DFT results

compound, space group, method, maximum TSM electromechanical coupling k² [%], maximum effective transverse piezoelectric stress constant of a clamped thin film [C/m2], maximum energy harvesting figure of merit [GPa]
LaGa3B4O12, R32, r²SCAN, 14.6, 1.79, 30.4
HgCu2SiSe2S2, C2, r²SCAN, 4.3, 0.52, 2.1
SrCaC2O6, Pmc2_1, r²SCAN, 1.9, 0.34, 2.0